DFT results

| Formula | Symmetry | Functional | Result |
|---|---|---|---|
| Co5 O28 P8 | P1̄ | r2SCAN+U | energy above hull (E_hull) 128 meV/atom; theoretical density 3.02 g cm⁻³ |
| CsNaThCl6 | P-31c | r2SCAN+rVV10 | energy above hull (E_hull) 58 meV/atom; atomization energy per atom 4.22 eV/atom; theoretical density 3.04 g cm⁻³; formation energy with SOC -2.424 eV/atom |
| As2 Ca1 F12 | P4̄m2 | r2SCAN+rVV10 | energy above hull (E_hull) 42 meV/atom; atomization energy per atom 3.96 eV/atom; theoretical density 3.33 g cm⁻³ |
| Ba1 I8 Rb3 Tl3 | R3̄m | r2SCAN+rVV10 | energy above hull (E_hull) 42 meV/atom; atomization energy per atom 2.91 eV/atom; theoretical density 4.63 g cm⁻³; formation energy with SOC -1.310 eV/atom |